Simulation summary

Pr4NS3Cl3 (space group P63mc) was studied in r²SCAN (remark: 4f levels left out), where its switching barrier upper bound equals 218 meV/atom, its polar well depth upper bound equals 218 meV/atom and its non-polar reference's energy above the crystal equals 218 meV/atom. Within r²SCAN+rVV10, C2H5KN3O4PS (space group P-1) is found to have an electron density of states mass of 5.5 m_e, an effective density of conduction states at 300 K of 3.3e+20 per cm³, a distance to the next conduction band of 0.34 eV, a hole mass of 27 m_e, a hole density of states mass of 17 m_e and an effective density of valence states at 300 K of 1.7e+21 per cm³. Within r²SCAN+rVV10, Ra3ThS7 (space group Imm2) is found to have an electron density of states mass of 1.7 m_e, an effective density of conduction states at 300 K of 5.8e+19 per cm³, a distance to the next conduction band of 0.52 eV, a hole mass of 2.1 m_e, a hole density of states mass of 2.4 m_e and an effective density of valence states at 300 K of 9.4e+19 per cm³. Within r²SCAN+rVV10, defect chalcopyrite zinc indium selenide is found to have a lattice thermal conductivity in its best direction at 300 K by the Boltzmann equation in r2SCAN of 5.14 W/(m K). Within r²SCAN, LaMnRuSi2 (space group I-4m2) is found to have an absorption of a small sphere in water (400 to 700 nm) of 15 μm²/μm³ and an absorption of a small sphere in water (700 to 1350 nm) of 4.9 μm²/μm³. Within r²SCAN, LaY3Ag4 (space group P4/mmm) is found to have an interband ε2 (0.5 eV) of 55, an interband ε2 (0.75 eV) of 46, an interband ε2 (1 eV) of 29, an interband ε2 (1.25 eV) of 15, an interband ε2 (1.5 eV) of 9.8 and an interband ε2 (2 eV) of 7.8. Within r²SCAN, Au5Zn7 (space group C2/m) is found to have a formation energy of -0.2 eV per atom. Within r²SCAN shifted to the HSE06 gap, SrCaNBr (space group R3m) is found to have an onset of direct absorption at 1 per μm of 3.26 eV, a theoretical onset above band gap of 0.03 eV, an onset of direct absorption at 10 per μm of 3.76 eV, a direct absorption at 589 nm of 0.00 per μm and an efficiency of an ideal solar cell 0.5 μm thick by direct absorption of 2.5 %. Ag2CdPbSe2Te2 (space group Fmm2) was studied in GGA-PBEsol, where its volume equals 31 Å³ per atom. C12H28B10Si2 (space group C2/m) was studied in r²SCAN+rVV10, where its energy above hull equals 144 meV/atom, its cohesive energy equals 4.52 eV/atom and its density equals 1.09 g/cm³. WGa4 (space group Im-3m) was studied in r²SCAN, where its reflectance (450 nm) equals 50 %, its reflectance (550 nm) equals 44 %, its reflectance (633 nm) equals 41 % and its reflectance (650 nm) equals 41 %. Zn4SeS2Te (space group I-4) was studied in GGA-PBEsol, where its static dielectric constant equals 10.